DFT results

Compound  Space group  Theory  Maximum Pockels coefficient r_max [pm/V]  Maximum electro-optic figure of merit n³r [pm/V]  Maximum electro-optic figure of merit n³r/ε (ε along the field) [pm/V]
Al4Y4O11  P1, triclinic  r2SCAN  2.36  21.9  1.24
VBO4  I-4, tetragonal  r2SCAN  3.96  25.1  3.36
LaInTeO6  P312  r2SCAN  1.65  12.0  0.89
LaS2  Pnma  r2SCAN  0.00  0.00  0.00